Calculated properties

* cubic Na3As in Fm-3m: PBEsol lowest zone-centre optic mode frequency (negative when imaginary) 90.00 cm⁻¹
* monoclinic Cu4GeS4 in P2_1/c: r2SCAN+rVV10 cell volume per atom 17.1 Å³ per atom
* MgCdSe2 in P3m1, on the lattice of MgZnSe2: PBE harmonic average of the effective mass of holes over crystal directions 0.370 m0
* cubic ordered Zr0.25Ti0.75NiSn in P-43m: PBEsol m_e* 0.67 m0
* tetragonal Sr2MnFeO6 in P4/mmm: r2SCAN+U volumetric mass density 5.65 g/cm^3, energy relative to competing phases 25 meV/atom, Fermi-level density of states 0.14 per eV per atom
* rhombohedral La2MgReO6 in R-3: r2SCAN cell volume per atom 12.5 Å³ per atom
* rhombohedral HfH in R3m: r2SCAN total magnetic moment per atom 0.00 μB/atom
* hexagonal SrY2Zn2Bi4 in P6_3/mmc: r2SCAN volumetric mass density 7.40 g/cm^3, energy relative to competing phases 106 meV/atom, cohesive energy (E_coh) 3.10 eV atom⁻¹, Fermi-level density of states 0.07 per eV per atom
* NiPd3Zn in P4/nmm, double counting: following, kelvin: 600: PBEsol+DMFT at 600 K smaller of the magnetic-ion shares of the valence and conduction band edge states in DMFT, taken as 0 when no gap exists or a wide band sets it 0.0 %
* Sr2NH in R-3m, +1.2% uniaxial strain along [11-20]: PBEsol bulk modulus K 43 GPa
* KBa3Ge4 in Imm2: r2SCAN formation energy -0.59 eV atom⁻¹
* hexagonal SrIn3 in P6_3/mmc: r2SCAN flat-surface solar absorptance 29 %, plasmonic figure of merit −ε′/ε″ at 633 nm 0.92, reflectivity at 633 nm 73 %, light transmittance τ_v of a layer of thickness 10 nm under daylight illumination 25 %, reflectance difference between polarizations at 633 nm 16 points, second-highest principal plasma energy divided by the highest 0.74
* monoclinic CsNbB2O6 in Cm: r2SCAN volumetric mass density 3.83 g/cm^3, energy relative to competing phases -11 meV/atom, cohesive energy (E_coh) 6.37 eV atom⁻¹
* 1T-TiSe2: LDA DOS near E_F (about ±0.4 eV) 0.349 states/eV per atom
* SnO in Pca21: HSE06 calculated bandgap energy 2.35 eV [lab value: SnO (P4/nmm): band gap = 0.7 eV (indirect, optical absorption)]
* NbOS, freestanding sheet, two layers, turned 180°, O over Nb: optB86b-vdW DOS near E_F (about ±0.2 eV) 1.184 states/eV per atom